[r2SCAN+U] rhombohedral Ba7Fe(BO3)6 (space group No. 148): ρλ along the worst axis = 164 ×10⁻¹⁶ Ω m², charge-current spin polarization Pj = 100 %
[DFT-r2SCAN] tetragonal Ti2FeNiPd2Al2 (space group No. 115): ρλ along the worst axis = 13.7 ×10⁻¹⁶ Ω m²
[DFT-r2SCAN] LaRhGa4Ge2 (space group P4/mmm): ρλ along the worst axis = 22.2 ×10⁻¹⁶ Ω m²
[DFT-r2SCAN] V5FeRu4 (space group P4/mmm): ρλ along the worst axis = 10.8 ×10⁻¹⁶ Ω m², charge-current spin polarization Pj = 36 %
[DFT-r2SCAN] rhombohedral LaPdAuIn (space group No. 160): ρλ along the worst axis = 19.1 ×10⁻¹⁶ Ω m²
[DFT-r2SCAN] Cu6ZnGa2 (space group C2/m): ρλ along the worst axis = 10.4 ×10⁻¹⁶ Ω m²
[r2SCAN+rVV10] rhombohedral BiIn4SnS8 (space group No. 160): ρλ along the worst axis = 77.0 ×10⁻¹⁶ Ω m²
[DFT-r2SCAN] monoclinic La8GaGe2 (space group No. 12): ρλ along the worst axis = 36.4 ×10⁻¹⁶ Ω m², charge-current spin polarization Pj = 1 %